DFT results

C<sub>4</sub>S<sub>6</sub> (P2<sub>1</sub>/c) was studied in r2SCAN+rVV10, where its formation energy relative to the convex hull equals 315 meV atom⁻¹, its E<sub>coh</sub> per atom equals 4.61 eV atom⁻¹ and its ρ equals 2.10 g/cm³.
Within r2SCAN+rVV10, Cs<sub>2</sub>N<sub>2</sub>Te (R-3m) is found to have a formation energy relative to the convex hull of 0.0 meV atom⁻¹, an E<sub>coh</sub> per atom of 3.54 eV atom⁻¹, a ρ of 4.03 g/cm³ and an E<sub>form</sub> (SOC) of -0.805 eV atom⁻¹.
Within DFT-r2SCAN, SrAlOsO5 (C2/c) is found to have a formation energy relative to the convex hull of 14 meV atom⁻¹, an E<sub>coh</sub> per atom of 5.87 eV atom⁻¹, a ρ of 6.25 g/cm³ and an E<sub>form</sub> (SOC) of -2.408 eV atom⁻¹.
Within DFT-r2SCAN, Ba<sub>3</sub>Gd<sub>4</sub>O<sub>9</sub> (barium gadolinium oxide) (R3) is found to have a formation energy relative to the convex hull of 33 meV atom⁻¹, an E<sub>coh</sub> per atom of 6.34 eV atom⁻¹ and a ρ of 6.94 g/cm³.
Within DFT-r2SCAN, NaAc(SO<sub>4</sub>)<sub>2</sub> (P-1) is found to have a formation energy relative to the convex hull of 0.0 meV atom⁻¹, an E<sub>coh</sub> per atom of 5.05 eV atom⁻¹, a ρ of 4.61 g/cm³ and an E<sub>form</sub> (SOC) of -2.283 eV atom⁻¹.
Within r2SCAN+rVV10, Hf<sub>2</sub>SeS<sub>3</sub> (P-3m1) is found to have a formation energy relative to the convex hull of 3 meV atom⁻¹, an E<sub>coh</sub> per atom of 5.96 eV atom⁻¹, a ρ of 6.36 g/cm³ and an E<sub>form</sub> (SOC) of -1.736 eV atom⁻¹.
Within DFT-r2SCAN, KCd<sub>2</sub>P<sub>3</sub>O<sub>10</sub> (P2<sub>1</sub>/m) is found to have a formation energy relative to the convex hull of 0.0 meV atom⁻¹, an E<sub>coh</sub> per atom of 4.84 eV atom⁻¹ and a ρ of 4.10 g/cm³.
Within r2SCAN+rVV10, C<sub>11</sub>H<sub>11</sub>N<sub>5</sub>O<sub>7</sub> (Cc) is found to have a formation energy relative to the convex hull of 474 meV atom⁻¹, an E<sub>coh</sub> per atom of 4.72 eV atom⁻¹ and a ρ of 1.69 g/cm³.
Within r2SCAN+rVV10, Rb<sub>3</sub>Tl<sub>3</sub>CaBr<sub>8</sub> (rubidium thallium calcium bromide) (R-3m) is found to have a formation energy relative to the convex hull of 41 meV atom⁻¹, an E<sub>coh</sub> per atom of 3.19 eV atom⁻¹, a ρ of 4.32 g/cm³ and an E<sub>form</sub> (SOC) of -1.578 eV atom⁻¹.
Mg(NH<sub>3</sub>)<sub>2</sub>Cl<sub>2</sub> (diamminemagnesium chloride) (Imma) was studied in r2SCAN+rVV10, where its formation energy relative to the convex hull equals 0.0 meV atom⁻¹, its E<sub>coh</sub> per atom equals 3.52 eV atom⁻¹ and its ρ equals 1.77 g/cm³.
Experimentally, PuF3 (P63/mmc) has a density of 9.488 g/cm³. Experimentally, PuF3 (P-3c1) has a formation enthalpy of -1553 kJ/mol (298 K). Within DFT-r2SCAN, PuF3 (P63/mmc) is found to have a formation energy relative to the convex hull of 15 meV atom⁻¹, an E<sub>coh</sub> per atom of 5.65 eV atom⁻¹, a ρ of 9.57 g/cm³ and an E<sub>form</sub> (SOC) of -4.141 eV atom⁻¹.
Ag<sub>3</sub>VSe<sub>4</sub> (silver vanadium selenide) (P-43m) was studied in r2SCAN+rVV10, where its formation energy relative to the convex hull equals 66 meV atom⁻¹, its E<sub>coh</sub> per atom equals 3.49 eV atom⁻¹ and its ρ equals 5.09 g/cm³.